optB86b-vdW run on TaSe₂ (space group R3̄m) finished: magnetization M = 0.00 Bohr magnetons per atom
WC run on Ti₂FeIr (space group P4/mmm) finished: magnetization M = 0.15 Bohr magnetons per atom
PBEsol+SOC run on MgFe3O4 (space group Pm-3m), spins parallel finished: magnetization M = 1.50 Bohr magnetons per atom
DFT (r2SCAN) run on Hf₅TiIn₆ (space group Immm) finished: magnetization M = 0.00 Bohr magnetons per atom